DFT results

r2SCAN with hybrid band edges run on amorphous Hf0.7Ca0.3O1.7 on 4H-SiC (remark: a learned potential made the glass; this method failed a lab check: barrier for electrons) finished: electron barrier = 0.798 eV